Computed values

r2SCAN+rVV10 run on Ag5S3 (Amm2) finished: formation enthalpy = -0.08 eV/atom
HSE06 run on RbNa2MnCl6 (P1) finished: maximum absolute local magnetic moment on Mn (atomic-sphere integration) = 3.77 μ_B
r2SCAN+rVV10 with HSE06 band edges run on Mg2Al2S5 (P-3m1), Al self-interstitial (remark: further charges may be stable) finished: zero-phonon line for hole capture in charge state +2 = 1.57 eV, Franck-Condon shift dFC for capture of a hole by a center of charge +2 = 1.25 eV, mean phonon energy ħω for hole capture at q = +2 = 39 meV, lower-bound Huang-Rhys factor for capture of a hole by the defect with charge +2 = 31.9, classical energy barrier for hole capture by multiphonon emission at charge +2 = 0.02 eV
r²SCAN run on LiRaFeF6 (P312), neutral Ra self-interstitial, 27-atom simulation cell finished: maximum displacement of a host atom from its unrelaxed position = 0.679 Å
PBEsol run on Nb3P (P42/n) finished: TCR at 300 K = 0.37 % per K, electrical resistivity at 77 K = 20 μΩ-cm, 8 nm wire resistivity at 300 K along the best of three axes = 170 μΩ-cm, current-weighted carrier mean free path ℓ (300 K) = 1.8 nm, Drude lifetime τD at T = 300 K = 8.2 fs, Wiedemann–Franz electronic thermal conductivity at 300 K = 5.0 W/(m K)
r2SCAN+rVV10 run on AgInTe2 (I-42d) finished: energy spacing of the two uppermost valence bands = 0.03 eV
r2SCAN+rVV10 run on film of calcium peroxide (001) [I4/mmm] on cadmium telluride (100) [F-43m] finished: work of separation per unit area = 0.383 J/m², shortest distance across the interface = 2.44 Å, interface dipole (ID) = -0.518 eV
r2SCAN+rVV10 run on amorphous Si38.9O27.5N33.6 (remark: a learned potential made the glass) finished: phonon heat capacity Cv(500 K) in the harmonic approximation = 0.961 kJ/(kg K), phonon heat capacity Cv(600 K) in the harmonic approximation = 1.03 kJ/(kg K)